{"compound": "BaY2CuO5", "space_group": "Pnma", "method": "DFT (r2SCAN)", "unit cell volume [Å³]": 492.5, "number of atoms in the cell": 36}